Calculated properties

Task: estimate the HSE06+SOC result for p-type transport in Ba2PCl [No. 166].
Answer: Seebeck coefficient α for a doping density of 1e+18/cm³ at 900 K 862 μV/K, Seebeck coefficient α for a doping density of 1e+19/cm³ at 900 K 665 μV/K, Seebeck coefficient α for a doping density of 1e+20/cm³ at 900 K 467 μV/K and Seebeck coefficient α for a doping density of 1e+21/cm³ at 900 K 271 μV/K